DFT results

Crystal  Symmetry  System  Method  Remark  Computed VBM–CBM gap [eV]
monoclinic O5SZn2  C2/m  -  hybrid DFT (HSE06)  -  5.4
orthorhombic C10H18N4O3  Cmcm  -  hybrid DFT (HSE06)  -  3.9
Ba2ZrO2Se2  I4/mmm  on the lattice of Sr2ZrO2Se2  hybrid DFT (HSE06)  -  2.4
triclinic C18H30N8NiO10  P-1  -  hybrid DFT (HSE06)  -  3.6
orthorhombic zirconium(IV) molybdate  -  -1% uniaxial deformation along [010]  hybrid DFT (HSE06)  -  4.6
cubic BaNbS3  Pm-3m  under biaxial strain of +1.5% in the (001) plane, other dimensions fixed  HSE12s  -  0.0
rhombohedral Eu3O6Ta  R-3  -  DFT (r2SCAN)  -  0.0
tetragonal Hf3Pt12Zn  P4/mmm  -  DFT (r2SCAN)  -  0.0
orthorhombic GeHgSe  Pmmn  -  optPBE-vdW  doubtful: it relaxed to a cell whose proportions differ from the given one's by over 8%  0.6
orthorhombic S8Ta2VW  Imm2  at a pressure of 0.5 GPa  DFT-LDA  -  0.0
trigonal Ge2N4Zr  P-3m1  -  DFT (r2SCAN)  -  1.6
triclinic C6H13Cl2NO  P-1  -  hybrid DFT (HSE06)  -  6.4